First-principles data

Hg3CdS2SeTe [Amm2, No. 38] by PET-OMat-S (machine-learned potential) => volume of the unit cell 482.7 Å³, number of atoms in the cell 16, volume per atom 30.17 Å³
Sr2MgSb2 [P-3m1, No. 164] by DFT (PBEsol) => volume of the unit cell 167.7 Å³, number of formula units Z 1, volume per atom 33.54 Å³